## Hg$_{4}$S$_{3}$Se in P$\bar{4}$3m
r2SCAN+rVV10 results
total spin moment: 0.00 μB per formula unit